Simulation summary

cubic Pd₁₂W [Im-3] was studied in r²SCAN-L, where its unit-cell volume (Z = 2) equals 412.1 Å³.

Within r²SCAN+U, tetragonal VTeF₂ [I4₁/amd] is found to have a unit cell volume of 678.7 Å³, a number of atoms in the cell of 32 and a volume per atom of 21.21 Å³.

Within r²SCAN+rVV10, cubic V₂CuO₄ [Fd-3m] (remark: not the ground state) is found to have a unit-cell volume of 571.7 Å³ and a number of formula units Z of 8.

Within DFT-r2SCAN, HfTi2 [P6/mmm] is found to have a unit-cell volume of 57.42 Å³, a number of formula units Z of 1 and a volume per atom of 19.14 Å³.

Within r²SCAN+D3(BJ), tetragonal Hf₂SiPTe₂ [P-4m2] is found to have a unit cell volume of 132.7 Å³ and a number of formula units Z of 1.

half-Heusler AgMgSb was studied in MACE-MPA-0 (machine-learned potential), where its volume of the conventional unit cell equals 285.1 Å³ and its number of formula units Z equals 4.

triclinic In₂SiS₅ [P-1] was studied in r²SCAN+rVV10, where its conventional cell volume equals 693.1 Å³ and its number of atoms in the cell equals 32.

Within r²SCAN+rVV10, triclinic C₁₄H₁₉BF₂O₃ [P-1] is found to have a unit cell volume (78 atoms) of 625.6 Å³.

Within DFT-PBEsol, orthorhombic AlScAgLiSe₄ [Ama2] is found to have a conventional cell volume of 793.6 Å³, a number of atoms in the cell of 32 and a volume per atom of 24.80 Å³.

Within DFT-r2SCAN, La4Pt5Au2 [P2/m] is found to have a unit-cell volume of 257.3 Å³ and a number of atoms in the cell of 11.

Within EAM (force field), tetragonal Pt₅CoFe₄ [P4/mmm] is found to have a volume of the conventional unit cell of 128.5 Å³ and a number of formula units Z of 1.

rhombohedral BiNbLi₂S₆ [R-3] was studied in AM05, where its volume of the unit cell (hexagonal axes) equals 640.8 Å³ and its number of atoms in the cell equals 30.

BaPtBi [P-6m2] was studied in r²SCAN+rVV10, where its unit-cell volume equals 277.0 Å³ and its number of formula units Z equals 3.

Within DFT-PBE, orthorhombic GaIn₄Sb₃As₂ [Imm2] is found to have a cell volume (20 atoms) of 651.8 Å³.

orthorhombic Al₄Cu [Ccce] was studied in PET-OMAD-S (machine-learned potential), where its unit cell volume equals 332.0 Å³ and its number of atoms in the cell equals 20.

rhombohedral Tl₂Au₃CsAs₂ [R-3m] was studied in r²SCAN+rVV10, where its cell volume (hexagonal axes) equals 649.4 Å³ and its number of atoms in the cell equals 24.

Within r²SCAN+rVV10, YRh2Hg [P4/mmm] is found to have a conventional cell volume (Z = 1) of 69.92 Å³.

Within DFT-PBE, bcc W is found to have a cell volume V (2 atoms) of 32.05 Å³.

hexagonal Pt₃Gd₃Tb₂ [P6₃/mcm] was studied in PBE+U, where its unit cell volume (16 atoms) equals 397.8 Å³ and its volume per atom equals 24.86 Å³.

Li2SnGeS4 [I-42m] was studied in DFT-PBEsol, where its volume of the unit cell equals 315.0 Å³ and its number of formula units Z equals 2.

rhombohedral CuNiF₆ [R-3] was studied in PET-OMat-S (machine-learned potential), where its cell volume V (hexagonal axes, Z = 3) equals 281.7 Å³.

Within r²SCAN+U, monoclinic Mn₄La₃CaO₁₂ [Pm] is found to have a unit cell volume of 233.6 Å³ and a number of formula units Z of 1.

Within PET-OMat-S (machine-learned potential), tetragonal InTa₃ [P4/mmm] is found to have a unit cell volume of 76.17 Å³ and a number of atoms in the cell of 4.

trigonal AlCu₃S₃ [P-31m] was studied in DFT-HSE06, where its unit cell volume (14 atoms) equals 220.4 Å³.